[r2SCAN meta-GGA] BaSr5Ag6 (Cmmm, orthorhombic): reflectance (450 nm) = 51 %, reflectance (550 nm) = 40 %, reflectance (633 nm) = 35 %, reflectance (650 nm) = 34 %
[r2SCAN meta-GGA] YSc2Ni4Si4 (Immm, orthorhombic): reflectance (450 nm) = 47 %, reflectance (550 nm) = 49 %, reflectance (633 nm) = 50 %, reflectance (650 nm) = 50 %
[r²SCAN+rVV10] La3Se2S (P-3m1, trigonal): reflectance (450 nm) = 18 %, reflectance (550 nm) = 20 %, reflectance (633 nm) = 48 %, reflectance (650 nm) = 55 %
[r2SCAN meta-GGA] CaAgIn (Pnma, orthorhombic): reflectance (450 nm) = 64 %, reflectance (550 nm) = 66 %, reflectance (633 nm) = 64 %, reflectance (650 nm) = 63 %
[r2SCAN meta-GGA] La6Zn5Si (Cmmm, orthorhombic): reflectance (450 nm) = 57 %, reflectance (550 nm) = 60 %, reflectance (633 nm) = 61 %, reflectance (650 nm) = 61 %
[r2SCAN meta-GGA] HfTaNiSi2 (C2/m, monoclinic): reflectance (450 nm) = 47 %, reflectance (550 nm) = 48 %, reflectance (633 nm) = 50 %, reflectance (650 nm) = 51 %
[r2SCAN meta-GGA] La3Pd4Ag2 (C2/m, monoclinic): reflectance (450 nm) = 43 %, reflectance (550 nm) = 45 %, reflectance (633 nm) = 52 %, reflectance (650 nm) = 52 %
[r²SCAN+rVV10] La4PdTe3 (Cmmm, orthorhombic): reflectance (450 nm) = 25 %, reflectance (550 nm) = 27 %, reflectance (633 nm) = 20 %, reflectance (650 nm) = 19 %